## TiTa2W (space group F-43m)
r2SCAN+rVV10 results
volume of the conventional unit cell (Z = 4): 269.9 Å³

## TaNbC2 (space group Cm)
MACE-MPA-0 (machine-learned potential) results
volume of the conventional unit cell: 187.6 Å³
number of formula units Z: 4
volume per atom: 11.73 Å³

## orthorhombic CrI2
r2SCAN+U+rVV10 results
volume of the conventional unit cell (12 atoms): 404.3 Å³

## PdSn2 (space group Fm-3m)
LDA results
volume of the conventional unit cell (12 atoms): 261.6 Å³
volume per atom: 21.80 Å³

## In2HSe3I (space group Cm)
r2SCAN+rVV10 results
volume of the conventional unit cell (Z = 4): 813.7 Å³

## SnO2 (space group P3221)
PBEsol results
volume of the conventional unit cell: 148.1 Å³
number of atoms in the cell: 9

## YCdCu (space group I4mm)
r2SCAN+SOC results
volume of the conventional unit cell: 124.0 Å³
number of atoms in the cell: 6
volume per atom: 20.66 Å³

## HfZr14Nb (space group Amm2)
r2SCAN results
volume of the conventional unit cell (32 atoms): 738.2 Å³